Calculated properties

When a configurationally random alloy of Ca₀.₃₇₅Y₀.₆₂₅VO₃ (No. 62) is calculated with r²SCAN+U, the V/N is 11.1 Å³/atom.

We ran PET-OMAD-S (machine-learned potential) on HfTiV2Ge2 (Cmcm) and found that its V/N is 15.4 Å³/atom.